First-principles data

## PbY2I2 (lead yttrium iodide) (P-3m1)
r2SCAN+rVV10 results
formation energy: -1.26 eV atom⁻¹

## Mn3Sn2 intermetallic (Pnma)
r2SCAN results
formation energy: -0.06 eV atom⁻¹

## ordered Cd0.75Mg0.25S0.5Se0.5 (Cmmm)
MACE-MPA-0 (machine-learned potential) results
formation energy: -0.68 eV atom⁻¹

## Sr2NiCmO6 (Fm-3m)
r2SCAN+U results
formation energy: -2.46 eV atom⁻¹

## cubic HfCaF6
r2SCAN results
formation energy: -4.14 eV atom⁻¹

## NbZrS3Te (P3m1)
rVV10 results
formation energy: -1.13 eV atom⁻¹

## ordered LaCd0.5Zn0.5BiO (P-4m2)
MACE-MPA-0 (machine-learned potential) results
formation energy: -1.70 eV atom⁻¹

## InLaYAl intermetallic (F-43m)
HSE06 results
formation energy: -0.52 eV atom⁻¹

## thallium(I) trithiocarbonate (Tl2CS3) (C2/c)
r2SCAN+rVV10 results
formation energy: -0.13 eV atom⁻¹
experimental value: Tl2CS3 (phase not stated): formation enthalpy = -87.9 kJ/mol (298 K)

## CsFeO2 (cesium iron oxide) (Pbca)
r2SCAN+U results
formation energy: -1.78 eV atom⁻¹

## Cu5InF8 (copper indium fluoride) (R-3m)
PBEsol results
formation energy: -1.21 eV atom⁻¹

## La2Rh2In3 (C2/m)
r2SCAN results
formation energy: -0.74 eV atom⁻¹